DFT results

Within r²SCAN+rVV10, Fm-3m LaSb(100) on R-3 CaSnO3(0001) is found to have a shortest distance across of 2.56 Å and an interface dipole of 2.70 eV. GdNiAl$_{2}$ (space group Cmcm, No. 63) was studied in DFT-r2SCAN, where its nearest neighbours (Ni–Al) equals 2.44 Å and its nearest neighbours (Gd–Ni) equals 2.83 Å. Within r²SCAN with HSE06 band edges, TaPd2 on Ge(110) (remark: this method failed its lab check) is found to have an electron barrier of 0.60 eV and a hole barrier of 0.05 eV. VMnRu2 (space group P4/mmm) was studied in DFT-r2SCAN, where its lowest optical phonon at the zone centre (negative if imaginary) equals 129.5 cm⁻¹. Within r²SCAN+rVV10 and r²SCAN, MgInAlSe$_{4}$ (space group I$\bar{4}$, No. 82) (remark: signs depend on the cell's orientation) is found to have a piezoelectric strain coefficient (d14) of 7.8 pC/N, a piezoelectric strain coefficient (d15) of 0.4 pC/N, a piezoelectric strain coefficient (d31) of 0.6 pC/N and a piezoelectric strain coefficient (d36) of 10.6 pC/N. Within DFT-r2SCAN, O3-type NaVS$_{2}$ is found to have a plasma frequency of 1.07 eV, a rms Fermi velocity of 2.35 ×10⁵ m/s, a resistivity times mean free path of 107 ×10⁻¹⁶ Ω m², a lowest plasma frequency of 0.56 eV, a highest plasma frequency of 1.25 eV and a resistivity times mean free path along best axis of 82.2 ×10⁻¹⁶ Ω m². CuMnAsO6 (space group P-31c) was studied in r²SCAN+U, where its net magnetic moment equals 0.1 μB per atom. Within DFT-r2SCAN, ZnSiO3 (space group Pbca) is found to have an energy above hull of 29 meV/atom, a cohesive energy of 5.39 eV/atom and a density of 4.24 g/cm³. When ZnSiO3 (amorphous) is measured, the density is 3.86 g/cm³ (glass). Rb$_{5}$LiNiSi$_{2}$O$_{8}$ (space group C2/c, No. 15) (T/K = 300) was studied in r²SCAN+U, where its median speed (heat carriers along the worst direction) equals 1.3 km/s and its median lifetime (heat carriers along the worst direction) equals 3.2 ps. Within DFT-r2SCAN, double perovskite Sr₂CuTeO₆ is found to have a distance to the next valence band of its spin of 0.26 eV. Within DFT-HSE06, K2Er2HfSe6 (space group C2/m) (remark: 4f levels left out) is found to have a calculated band gap of 2.3 eV. Within DFT-r2SCAN, Ag2InGaO4 (space group P-3m1) (at 600 K) is found to have a median free path (heat carriers) of 18 nm, a median speed (heat carriers) of 3.1 km/s and a median lifetime (heat carriers) of 5.2 ps. Within r²SCAN+rVV10, C$_{13}$H$_{12}$Br$_{2}$N$_{4}$OZn (space group P$\bar{1}$, No. 2) is found to have a mean Bader charge (Zn) of 1.17 e, a mean Bader charge (C) of 0.31 e, a mean Bader charge (O) of -1.24 e, a mean Bader charge (N) of -1.08 e, a mean Bader charge (H) of 0.14 e and a mean Bader charge (Br) of -0.65 e. NaFeF6 (space group P42nm) was studied in r²SCAN+U, where its Curie Weiss temperature equals 0.79 K. Y2CoZnC (space group P4/mmm) was studied in DFT-r2SCAN, where its resistivity from phonons at 300 K (in the basal plane) equals 44.93 μΩ cm, its resistivity from phonons at 300 K (along c) equals 17.20 μΩ cm, its electron-phonon coupling constant λ equals 0.458 and its electrons' mean free path at 300 K equals 4.977 nm. the gallium arsenide/In$_{0.375}$Al$_{0.1875}$Ga$_{0.4375}$As$_{0.125}$P$_{0.8125}$Sb$_{0.0625}$ interface on GaAs(001) was studied in HSE06 with spin–orbit coupling, where its electron barrier from the first layer into the second equals 0.273 eV, its hole barrier from the first layer into the second equals 0.308 eV, its calculated first layer's gap equals 1.304 eV and its calculated second layer's gap equals 1.885 eV. NbNiSe$_{3}$ (space group P2$_{1}$/m, No. 11) was studied in r²SCAN+rVV10, where its electrons per atom (filled shells, Ni 3d) equals 8.7, its band centre from the Fermi level (filled shells, Ni 3d) equals -1.97 eV, its electrons per atom (filled shells, Nb 4d) equals 4.1, its electrons per atom (filled shells, Se 4p) equals 4.4 and its band centre from the Fermi level (filled shells, Se 4p) equals -3.31 eV. Within r²SCAN+rVV10, Ba3Al2Sb4 (space group C2/m) is found to have a band centre from the Fermi level (filled shells, Sb 5p) of -2.24 eV. L21 Mn$_{2}$TiAl was studied in DFT-r2SCAN, where its density equals 5.72 g/cm³. PdCuC (space group Cmcm, No. 63) was studied in DFT-r2SCAN, where its density equals 8.44 g/cm³, its energy above competing phases equals 87 meV/atom, its cohesive energy equals 5.20 eV/atom and its states at Fermi level equals 0.32 per eV per atom. P-type transport in Ba$_{2}$Ca$_{2}$P$_{2}$O (space group I4/mmm, No. 139) was studied in r²SCAN with spin–orbit coupling (remark: The undoped crystal's own electrons and holes change the coefficient by 10 μV/K or more up to 10¹⁸ per cm³ at 900 K, and the second set's often at heavier doping and lower temperature too. Those values hang on the gap, and on giving electrons and holes the same relaxation time. r2SCAN usually makes a gap too narrow. HSE06 gives these bands a gap of 1.09 eV), where its Seebeck coefficient at 600 K (doping 1e+18 per cm³) equals 543 μV/K, its Seebeck coefficient at 600 K (doping 1e+19 per cm³) equals 349 μV/K, its Seebeck coefficient at 600 K (doping 1e+20 per cm³) equals 178 μV/K and its Seebeck coefficient at 600 K (doping 1e+21 per cm³) equals 78 μV/K. Within SevenNet-l3i5 (machine-learned potential), FePd5 (space group P-62m) is found to have a shear modulus (Hill average) of 45.96 GPa, a Young's modulus (Hill average) of 126.4 GPa, an elastic constant C11 of 249.2 GPa, an elastic constant C12 of 149.5 GPa, an elastic constant C13 of 108.3 GPa and an elastic constant C33 of 286.1 GPa. Ti$_{2}$CuAl (space group Pmmm, No. 47) (+1.5% isotropic strain within the (001) plane) was studied in DFT-r2SCAN, where its volume equals 15 Å³ per atom. Zr$_{3}$IrAl$_{3}$Si$_{2}$ (space group P$\bar{6}$2m, No. 189) was studied in DFT-r2SCAN, where its wavelength (dip in reflectance) equals 490 nm and its reflectance (dip in reflectance) equals 47 %.